Calculated properties

DFT-r2SCAN gives Sc3MnCu2 in P4/mmm a C11 of 135 GPa, a C12 of 53.9 GPa, a C13 of 56.1 GPa, a C33 of 122 GPa, a C44 of 55.3 GPa and a C66 of 51.1 GPa.
DFT-r2SCAN predicts that V3Ru in Cmcm has a C44 of 144 GPa, a C55 of 72.1 GPa and a C66 of 74.2 GPa.
r2SCAN+rVV10 gives monoclinic C₄H₂₁NO₆ in P2₁/m a C44 of 10.2 GPa, a C55 of 4.8 GPa, a C66 of 5.7 GPa, a C15 of 2.6 GPa, a C25 of -0.8 GPa and a C35 of -0.8 GPa.
r2SCAN+rVV10 predicts that tetragonal Tl₅Se₂Br in I4/mcm has a C11 of 50.9 GPa, a C12 of 24.0 GPa, a C13 of 15.8 GPa, a C33 of 41.6 GPa, a C44 of 11.9 GPa and a C66 of 14.9 GPa.
DFT-r2SCAN gives Y2WCrSi2C in Cm a C46 of 9.0 GPa.
DFT-r2SCAN predicts that monoclinic GeV₂S₄ in C2/m has a C44 of 50.5 GPa, a C55 of 43.0 GPa, a C66 of 41.3 GPa, a C15 of -1.6 GPa, a C25 of 4.9 GPa and a C35 of 2.4 GPa.
DFT-r2SCAN gives monoclinic Cu₆Zn₅Ge in P2/m a C46 of 1.7 GPa.
DFT-r2SCAN gives orthorhombic Y₃In₅ in Cmcm a C44 of 18.4 GPa, a C55 of 26.9 GPa and a C66 of 30.1 GPa.
DFT-r2SCAN gives monoclinic Y(SeO₃)F in P2₁/c a C44 of 42.7 GPa, a C55 of 32.5 GPa, a C66 of 41.6 GPa, a C15 of -7.3 GPa, a C25 of -12.8 GPa and a C35 of -12.3 GPa.
DFT-r2SCAN predicts that orthorhombic Sc₄Se₂S in Cmmm has a C11 of 120 GPa, a C12 of 37.7 GPa, a C13 of 67.6 GPa, a C22 of 175 GPa, a C23 of 27.8 GPa and a C33 of 138 GPa.
DFT-r2SCAN gives triclinic La₂As₄O₉ in P-1 a C45 of 0.5 GPa, a C46 of 3.3 GPa and a C56 of -3.1 GPa.
r2SCAN+U gives orthorhombic SmMn₂O₅ in Pbam a C44 of 97.4 GPa, a C55 of 79.4 GPa and a C66 of 78.1 GPa.
DFT-r2SCAN gives orthorhombic TmNiGa in Pnma a C44 of 48.5 GPa, a C55 of 15.8 GPa and a C66 of 32.2 GPa.
DFT-r2SCAN predicts that monoclinic La₃AuO₆ in P2/m has a C46 of -7.3 GPa.
DFT-r2SCAN gives cubic MgAu₂Zn in Fm-3m a C11 of 122 GPa, a C12 of 106 GPa and a C44 of 54.8 GPa.
DFT-r2SCAN predicts that orthorhombic Mg₂TeS₄ in Fdd2 has a C44 of 23.4 GPa, a C55 of 20.3 GPa and a C66 of 17.5 GPa.
r2SCAN+U gives monoclinic VB₂O₄ in C2/c a C46 of 14.5 GPa.
r2SCAN+rVV10 predicts that monoclinic C₁₀H₁₂Cu₂N₁₀O₂ in P2₁/c has a C44 of 9.8 GPa, a C55 of 17.3 GPa, a C66 of 6.4 GPa, a C15 of -7.6 GPa, a C25 of -1.2 GPa and a C35 of -14.8 GPa.
DFT-r2SCAN predicts that Mg2PdAg in P4/mmm has a C11 of 145 GPa, a C12 of 36.1 GPa, a C13 of 78.6 GPa, a C33 of 98.8 GPa, a C44 of 56.8 GPa and a C66 of 16.8 GPa.
r2SCAN+rVV10 predicts that orthorhombic silicon(IV) selenide has a C11 of 15.2 GPa, a C12 of 11.1 GPa, a C13 of -1.3 GPa, a C22 of 13.5 GPa, a C23 of 6.3 GPa and a C33 of 102 GPa.
DFT-r2SCAN predicts that Sc3Mn2Si3 in Cmcm has a C44 of 73.3 GPa, a C55 of 83.8 GPa and a C66 of 97.1 GPa.
r2SCAN+rVV10 predicts that monoclinic Rb₆InP₃S₁₄ in C2/c has a C44 of 7.6 GPa, a C55 of 13.6 GPa, a C66 of 10.3 GPa, a C15 of 3.9 GPa, a C25 of -1.0 GPa and a C35 of 4.7 GPa.
DFT-r2SCAN predicts that orthorhombic Sm₃GaO₆ in Cmc2₁ has a C11 of 243 GPa, a C12 of 84.6 GPa, a C13 of 95.8 GPa, a C22 of 234 GPa, a C23 of 95.3 GPa and a C33 of 283 GPa.
DFT-r2SCAN predicts that rhombohedral Ca₃SeO₆ in R-3 has a C15 of 9.1 GPa.
DFT-r2SCAN predicts that orthorhombic CsGaH₂ in Pnma has a C44 of 12.3 GPa, a C55 of 12.4 GPa and a C66 of 9.5 GPa.
DFT-r2SCAN gives monoclinic YMg₁₄Ti in Pm a C44 of 18.6 GPa, a C55 of 15.4 GPa, a C66 of 38.8 GPa, a C15 of 18.2 GPa, a C25 of -11.1 GPa and a C35 of -2.2 GPa.
r2SCAN+U gives monoclinic ZnMnF₄ in C2/c a C44 of 30.9 GPa, a C55 of 43.1 GPa, a C66 of 7.8 GPa, a C15 of 8.2 GPa, a C25 of -4.5 GPa and a C35 of -10.1 GPa.
r2SCAN+rVV10 predicts that La4BiAs2Te in P2/m has a C11 of 111 GPa, a C12 of 33.5 GPa, a C13 of 48.1 GPa, a C22 of 111 GPa, a C23 of 48.3 GPa and a C33 of 97.7 GPa.
DFT-r2SCAN gives triclinic cadmium diphosphate in P-1 a C24 of -22.7 GPa, a C25 of -5.3 GPa, a C26 of -14.4 GPa, a C34 of -22.9 GPa, a C35 of 2.0 GPa and a C36 of -13.9 GPa.
DFT-r2SCAN gives monoclinic La₂RhCuAu in P2₁/m a C11 of 69.1 GPa, a C12 of 63.5 GPa, a C13 of 60.8 GPa, a C22 of 106 GPa, a C23 of 56.4 GPa and a C33 of 81.4 GPa.
r2SCAN+rVV10 predicts that triclinic SbPS in P1 has a C45 of 2.8 GPa, a C46 of 1.1 GPa and a C56 of -6.2 GPa.
DFT-r2SCAN predicts that cubic SrNi₄In in F-43m has a C11 of 159 GPa, a C12 of 90.4 GPa and a C44 of 46.3 GPa.